Computed values

compound	space group	theory	result
beta-SrCN2	R-3m	DFT-r2SCAN	volume of the conventional unit cell (hexagonal axes) 207.0 Å³; number of atoms in the cell 12
monoclinic Rb2 Se5 V1	C2	r2SCAN+rVV10	conventional cell volume 513.4 Å³; number of formula units Z 2; volume per atom 32.09 Å³
MoSi2-type FeAl2	I4/mmm	DFT-PBEsol	volume of the conventional unit cell 74.86 Å³; number of formula units Z 2; volume per atom 12.48 Å³
SiGe3S4Se4	P1	DFT-PBEsol	conventional cell volume (12 atoms) 298.7 Å³
monoclinic Cd1 Hg1 S3 Zn1	Cc	DFT-HSE06	unit cell volume (24 atoms) 566.8 Å³
rhombohedral Ca1 F6 Sn1	R-3	DFT-PBE	conventional cell volume (hexagonal axes) 444.3 Å³; number of formula units Z 3
triclinic Ge1 Mn1 Ni2 O6	P-1	r2SCAN+U	unit-cell volume (20 atoms) 191.0 Å³
Ag2ZnSnS4	Ama2	DFT-PBEsol	unit cell volume 715.0 Å³; number of formula units Z 4; volume per atom 22.34 Å³
tetragonal Cu1 Pd1 Sc2	P4/mmm	DFT-r2SCAN	unit cell volume (Z = 1) 69.70 Å³
Sr2Pd2Sn	Fdd2	DFT-r2SCAN	unit-cell volume (40 atoms) 1037 Å³; volume per atom 25.92 Å³
rhombohedral La3 Pt4	R-3	DFT-r2SCAN	unit-cell volume (hexagonal axes) 979.9 Å³; number of atoms in the cell 42
hexagonal Ac1 Ga1 Pd1	P-6m2	DFT-r2SCAN	volume of the conventional unit cell 75.00 Å³; number of atoms in the cell 3